Calculated properties

We ran DFT-r2SCAN on Tm$_6$SbO$_{12}$ (R$\bar{3}$) (remark: 4f levels left out) and found that its theoretical whole band gap of the insulating spin is 4.75 eV.
When MnTa2O6 (Pbcn) (at 600 K) is calculated with r2SCAN+U, the frequency below which heat is carried in 100 nm grains (50%) is 67 cm-1 and the frequency below which heat is carried in 100 nm grains (90%) is 309 cm-1.
When the (100) surface plane of NiGeO$_4$ (Pnma) is calculated with HSE06, as a correction to r2SCAN+rVV10, the surface ionisation energy by HSE06 is 9.35 eV and the surface electron affinity by HSE06 at the most stable face is 7.05 eV.
We ran DFT-r2SCAN on La$_2$W$_4$Si$_3$GeC$_2$ (I4mm) and found that its volume is 16.5 Å³ per atom.
When Ge$_2$SSe$_3$ (C2) is calculated with DFT-r2SCAN (remark: without LO-TO splitting), the top optical phonon is 365 cm⁻¹.
When amorphous Nb50Hf25La25 oxide is calculated with r2SCAN+rVV10 (remark: a learned potential made the glass), the density is 6.10 g/cm³.
We ran DFT-r2SCAN on Ti$_3$Mn$_2$Co (P4/mmm) and found that its states at the Fermi level is 0.58 per eV per atom.
We ran r2SCAN+rVV10 shifted to the HSE06 gap on K$_4$Ce$_3$PuSe$_8$ (R$\bar{3}$m) and found that its theoretical onset above band gap is 0.00 eV, its onset of direct absorption at 10 per μm is 4.59 eV, its direct absorption at 589 nm is 0.00 per μm and its efficiency of an ideal solar cell 0.5 μm thick by direct absorption is 3.7 %.
When Ca$_2$Rh$_2$As (Fdd2) is calculated with DFT-r2SCAN, the plasma frequency is 2.02 eV, the rms Fermi velocity is 3.25 ×10⁵ m/s, the resistivity times mean free path is 42.8 ×10⁻¹⁶ Ω m², the lowest plasma frequency is 1.72 eV, the highest plasma frequency is 2.44 eV and the resistivity times mean free path along best axis is 30.1 ×10⁻¹⁶ Ω m².
When Rb$_2$LiMnBr$_6$ (P$\bar{3}$m1) is calculated with DFT-r2SCAN, the Curie Weiss temperature is 289 K.
We ran RS-DDH on strontium hexafluorotitanate (R$\bar{3}$m) and found that its theoretical smallest direct gap is 9.119 eV.
When Fr$_3$H$_2$Cl (P$\bar{3}$m1) is calculated with r2SCAN+rVV10, the quadrupole coupling size (Cl) is 0.940 MHz and the highest NQR line (Cl) is 0.470 MHz.